With optB86b-vdW, we obtain for TiNb2WO8 in C2/m a volume of the conventional unit cell of 273.1 Å³ and a number of atoms in the cell of 24.
Calculations on ThNbN$_{2}$ in Pnma with r²SCAN yield a volume of the conventional unit cell (Z = 4) of 222.6 Å³ and a volume per atom of 13.91 Å³.
With PET-OMat-S (machine-learned potential), we obtain for ZrNi$_{2}$Si$_{2}$ in Fmmm a volume of the conventional unit cell (Z = 4) of 275.3 Å³.
Calculations on Cs$_{2}$BiOF$_{5}$ in I4mm with SevenNet-l3i5 (machine-learned potential) yield a volume of the conventional unit cell (Z = 2) of 436.3 Å³.
With r²SCAN, we obtain for Hf2AgZn6 in P6/mmm a volume of the conventional unit cell (9 atoms) of 145.6 Å³ and a volume per atom of 16.18 Å³.
Calculations on Ti2AlSn in I-4m2 with LDA yield a volume of the conventional unit cell (Z = 2) of 134.3 Å³ and a volume per atom of 16.79 Å³.
With OFR2, we obtain for La$_{3}$Sb$_{2}$Te in P$\bar{3}$m1 a volume of the conventional unit cell of 201.7 Å³ and a number of formula units Z of 1.
Calculations on ordered Al$_{0.25}$Ga$_{0.75}$As in Cm with GFN1-xTB (tight binding) yield a volume of the conventional unit cell of 374.6 Å³ and a number of atoms in the cell of 16.